orthorhombic Ca2NiPd in Immm, #71 was studied in r2SCAN-L, where its unit cell volume equals 166.9 Å³ and its number of atoms in the cell equals 8.
Within r2SCAN meta-GGA, tetragonal Zr3Se in I-4, #82 is found to have a unit cell volume (32 atoms) of 664.8 Å³.